Calculated properties

rhombohedral PdCoO2(01-12)/cubic RbHgF3(110) stack; r2SCAN+rVV10; shortest film–substrate distance: 1.84 Å; interface dipole: -1.26 eV
cubic Nb3Ge(111)/trigonal ZrS2(0001) stack; r2SCAN+rVV10; shortest film–substrate distance: 2.40 Å; interface dipole: -1.72 eV
Fd-3m SrPd2(100) on Fm-3m MgS(100); r2SCAN+rVV10; shortest film–substrate distance: 2.50 Å; interface dipole: 0.62 eV
I4/m Ti4O5(100) on Fm-3m PbSe(100); r2SCAN+rVV10; shortest film–substrate distance: 2.49 Å
bcc Mo(110)/rhombohedral InGaZnO4(11-20) stack; r2SCAN+rVV10; shortest film–substrate distance: 1.95 Å; interface dipole: 0.674 eV
I-42d CdSnP2(100) on Fd-3m Ge(100), fit 2; r2SCAN+rVV10; shortest film–substrate distance: 2.37 Å
fcc Al(111)/trigonal MgCl2(0001) stack; r2SCAN+rVV10; shortest film–substrate distance: 3.61 Å; interface dipole: 0.250 eV
pyrite-type PdAs2(100)/tetragonal InGaAs2(100) [zincblende (110)] stack; r2SCAN+rVV10; shortest film–substrate distance: 2.48 Å; interface dipole: 0.31 eV
hexagonal LaCu2(0001)/hexagonal AlN(11-20) stack, lattice match 2; r2SCAN+rVV10; shortest film–substrate distance: 2.40 Å; interface dipole: -1.12 eV
Fd-3m LaMg2(110) on R-3m RbNdSe2(10-14); r2SCAN+rVV10; shortest film–substrate distance: 2.67 Å; interface dipole: 0.510 eV
fcc Ag(100)/orthorhombic Sr2Ta2O7(010) stack, lattice match 2; r2SCAN+rVV10; shortest film–substrate distance: 2.43 Å; interface dipole: 0.970 eV
hexagonal NbAu2(10-11)/trirutile ZnSb2O6(100) stack; r2SCAN+rVV10; shortest film–substrate distance: 1.75 Å; interface dipole: -1.27 eV
CrB-type NiB(010)/rock-salt MgO(100) stack, lattice match 2; r2SCAN+rVV10; shortest film–substrate distance: 2.30 Å; interface dipole: 1.25 eV
cubic V3Si(111)/hexagonal InGaO3(0001) stack; r2SCAN+rVV10; shortest film–substrate distance: 1.80 Å; interface dipole: -0.52 eV
β-Ta2N(10-10)/orthorhombic AlGaN2(100) [wurtzite (11-20)] stack; r2SCAN+rVV10; shortest film–substrate distance: 2.01 Å; interface dipole: -0.408 eV
WC-type MoP(0001)/tetragonal CuInS2(101) stack; r2SCAN+rVV10; shortest film–substrate distance: 2.40 Å; interface dipole: -0.97 eV
I-42d MgGeP2(001) on P212121 BaSiO3(001); r2SCAN+rVV10; shortest film–substrate distance: 1.95 Å
rhombohedral Ni3Se2(01-12)/cubic BAs(110) stack; r2SCAN+rVV10; shortest film–substrate distance: 2.05 Å; interface dipole: -0.128 eV
P42/mnm TaO2(110) on C2/c CaAl4O7(100); r2SCAN+rVV10; shortest film–substrate distance: 1.73 Å; interface dipole: 1.35 eV
tetragonal FePt(001)/cubic InP(100) stack; r2SCAN+rVV10; shortest film–substrate distance: 2.31 Å; interface dipole: -1.30 eV
cubic MgAl2O4(100)/tetragonal ZrO2(001) stack; r2SCAN+rVV10; shortest film–substrate distance: 1.81 Å
antifluorite Mg2Si(111)/cubic C(111) stack, lattice match 2; r2SCAN+rVV10; shortest film–substrate distance: 2.06 Å
Pm-3m SrTiO3(100) on P-43m Cu3VSe4(100); r2SCAN+rVV10; shortest film–substrate distance: 1.82 Å
tetragonal WSi2(101)/monoclinic B4C(010) stack; r2SCAN+rVV10; shortest film–substrate distance: 1.87 Å
α-Pt2Si(112)/hexagonal Li3P(0001) stack; r2SCAN+rVV10; shortest film–substrate distance: 2.34 Å; interface dipole: 3.07 eV
hexagonal Tc(10-11)/enargite-type Cu3PSe4(010) stack; r2SCAN+rVV10; shortest film–substrate distance: 2.33 Å; interface dipole: -0.02 eV
cubic Nb3Pt(110)/trigonal GeO2(10-11) stack; r2SCAN+rVV10; shortest film–substrate distance: 2.07 Å
fcc Pt(111)/hexagonal Si3N4(0001) stack; r2SCAN+rVV10; shortest film–substrate distance: 2.07 Å; interface dipole: 0.06 eV
tetragonal Ta2B(001)/tetragonal Ba3TiS5(001) stack; r2SCAN+rVV10; shortest film–substrate distance: 2.62 Å; interface dipole: 1.46 eV
bcc Ta(110)/trigonal Li2ZrF6(10-10) stack; r2SCAN+rVV10; shortest film–substrate distance: 2.30 Å; interface dipole: 2.21 eV
Fm-3m TiN(100) on Fm-3m NdN(100); r2SCAN+rVV10; shortest film–substrate distance: 1.87 Å; interface dipole: 0.0413 eV
cubic ScS(100)/cubic SrO(100) stack, lattice match 2; r2SCAN+rVV10; shortest film–substrate distance: 1.95 Å; interface dipole: 1.62 eV